First-principles data

r2SCAN+rVV10 run on CaCo2SiP [I4mm], Ru incorporated on the Co sublattice, site fraction 1/10 finished: ΔE_sub = -0.42 eV
SevenNet-l3i5 (machine-learned potential) run on Mg4IrNiIn2 [P-6m2], Ag incorporated on the Mg sublattice (next to 3 In, 3 Ir, 4 Mg and 1 Ni), site fraction 1/16 finished: ΔE_sub = -0.03 eV